Simulation summary

Cu1 H1 [No. 186] by revTPSS => E_f 0.24 eV per atom [expt.: formation enthalpy = 5.1 kcal/mol (298 K)]
K1 O6 Pb1 Zr2 [No. 15] by MACE-MPA-0 (machine-learned potential) => E_f -2.58 eV per atom
Cu1 In1 Se1 Si1 Te3 [No. 1] by HSE06 => E_f -0.34 eV per atom
Cu1 Hf1 Te2 [No. 156] by r²SCAN => E_f -0.45 eV per atom
YCuGa5 [P4/mmm] by PBEsol => E_f -0.36 eV per atom
C₃H₆BiI₂NS₂ [No. 15] by r²SCAN+rVV10 => E_f -0.20 eV per atom
PuHCl4 [P-1] by r²SCAN+rVV10 => E_f -1.83 eV per atom
alpha-Sr₂CrO₄ [No. 139] by r²SCANh => E_f -2.79 eV per atom
FeB-type HfSi by rVV10 => E_f -0.69 eV per atom [expt.: formation enthalpy = -142.26 kJ/mol]
Ti2CN [P3m1] by r²SCAN => E_f -1.31 eV per atom
Ta12NiRh3 [Fm-3] by PET-OMat-S (machine-learned potential) => E_f -0.26 eV per atom
Cu1 Ge1 Ni1 Ru1 [No. 216] by r²SCAN => E_f -0.10 eV per atom
Cu7 Pd5 [No. 12] by r²SCAN => E_f -0.10 eV per atom
Cd1 Pb3 S1 Se2 Te1 [No. 38] by PBEsol => E_f -0.43 eV per atom
AlN [R3m] by PET-OMAD-S (machine-learned potential) => E_f -1.48 eV per atom [expt.: AlN (P63mc): formation enthalpy = -76.47 kcal/mol (single crystal, 298.15 K, direct nitridation calorimetry)]
As2 Fe4 Hf1 [No. 136] by r²SCAN => E_f -0.28 eV per atom
Nb2MoTe6 [C2/m] by r²SCAN+D3(BJ) => E_f -0.43 eV per atom
CaMgAg2Sb2 [Pm] by r²SCAN => E_f -0.50 eV per atom
Be3 Cs2 Se4 [No. 72] by r²SCAN => E_f -1.12 eV per atom
half-Heusler MnNiSb by BEEF-vdW => E_f -0.23 eV per atom
ZrNb5C4 [P3m1] by SCAN (remark: doubtful: it includes the strain energy of another functional's geometry) => E_f -0.49 eV per atom
Mn1 Ni1 O6 Tl2 [No. 146] by r²SCAN+U => E_f -1.23 eV per atom
ordered MgSb₁.₅As₀.₅ [No. 5] by SCAN => E_f -0.24 eV per atom
B2 Ti1 V1 [No. 38] by PBEsol => E_f -0.89 eV per atom
In1 Mg1 Pd1 Sc1 [No. 216] by LDA => E_f -0.60 eV per atom
Nd2 Np1 S6 Tl3 [No. 12] by r²SCAN+rVV10 => E_f -1.62 eV per atom
In1 Pt6 Sc1 [No. 123] by r²SCAN => E_f -0.79 eV per atom
Au1 Ga3 O6 [No. 14] by r²SCAN => E_f -1.57 eV per atom
Ca1 K1 O4 V1 [No. 2] by HSE06 => E_f -2.67 eV per atom
F2 V1 [No. 62] by r²SCAN+U => E_f -2.97 eV per atom
Al2VO5 [C2/c] by r²SCAN+U => E_f -3.01 eV per atom
Al9 Fe3 Si1 [No. 194] by r²SCAN => E_f -0.23 eV per atom